crystal, symmetry, functional, unit-cell volume (12 atoms) [Å³]
Li2O (lithia), I41/amd, PBEsol, 109.7